Calculated properties

Q: What does r2SCAN give for Co₂AgSn₄ intermetallic (R3̄m)?
A: The Co–Sn nearest-neighbor distance is 2.59 angstrom and the Co–Ag nearest-neighbor distance is 2.71 angstrom.